Calculated properties

Cu2CrS4 (I-42m) | r2SCAN+rVV10 | lowest q = 0 optical phonon frequency ν_opt (minus sign if imaginary): 98.70 cm⁻¹
NiSrTeO6 (P312), +3.6% biaxial strain in the (0001) plane | DFT (PBEsol) | lowest q = 0 optical phonon frequency ν_opt (minus sign if imaginary): 120.9 cm⁻¹
TiW2HfO8 (Cmmm) | r2SCAN meta-GGA | lowest q = 0 optical phonon frequency ν_opt (minus sign if imaginary): -200.0 cm⁻¹
ZnO (P6_3mc) | DFT (PBEsol) (remark: doubtful: two programs disagree under PBEsol) | lowest q = 0 optical phonon frequency ν_opt (minus sign if imaginary): 64.24 cm⁻¹
In5Mg3Pt4 (P-43m) | HSE06 hybrid DFT | lowest q = 0 optical phonon frequency ν_opt (minus sign if imaginary): 77.78 cm⁻¹
BaSrZn (F-43m) | HISS | lowest q = 0 optical phonon frequency ν_opt (minus sign if imaginary): 86.46 cm⁻¹
Zn3Ta (P4/mmm) | DFT-LDA | lowest q = 0 optical phonon frequency ν_opt (minus sign if imaginary): 121.5 cm⁻¹
LaSr2NaSe4 (P2/m), on the lattice of NaSr2LaS4 | DFT (PBEsol) | lowest q = 0 optical phonon frequency ν_opt (minus sign if imaginary): 55.87 cm⁻¹
L12 Pt3Al | r2SCAN meta-GGA | lowest q = 0 optical phonon frequency ν_opt (minus sign if imaginary): 99.48 cm⁻¹
Ga3Pd2 (P-3m1) | PET-OMat-S (machine-learned potential) | lowest q = 0 optical phonon frequency ν_opt (minus sign if imaginary): 75.84 cm⁻¹
PdNa3 (I4/mmm) | DFT (PBEsol) | lowest q = 0 optical phonon frequency ν_opt (minus sign if imaginary): 81.06 cm⁻¹
InAuNi2 (P4/mmm) | r2SCAN meta-GGA | lowest q = 0 optical phonon frequency ν_opt (minus sign if imaginary): 98.66 cm⁻¹
MoW2TaP4 (C2) | SevenNet-0 (machine-learned potential) | lowest q = 0 optical phonon frequency ν_opt (minus sign if imaginary): 50.78 cm⁻¹
ZnCu2SiS2Se2 (Fmm2), at 6 GPa | SevenNet-l3i5 (machine-learned potential) | lowest q = 0 optical phonon frequency ν_opt (minus sign if imaginary): 58.42 cm⁻¹
Nb4VCrC2N4 (Cm), +3% biaxial strain in the (100) plane | PET-OMAD-S (machine-learned potential) | lowest q = 0 optical phonon frequency ν_opt (minus sign if imaginary): 126.3 cm⁻¹
PtGeSi (P4/nmm) | SevenNet-0 (machine-learned potential) | lowest q = 0 optical phonon frequency ν_opt (minus sign if imaginary): 77.31 cm⁻¹